As measured, Pd (Fm-3m) has a plasma energy of 6.5 eV (crystalline, Drude fit).
Q: What does AM05 give for palladium?
A: The density of states within about 0.2 eV of the Fermi level is 2.116 states/eV per atom, the mean Fermi velocity is 2.960 10⁵ m/s, the Drude plasma energy (mean over directions) is 7.504 eV and the resistivity times mean free path, ρλ (mean over directions) is 4.039 10⁻¹⁶ Ω m².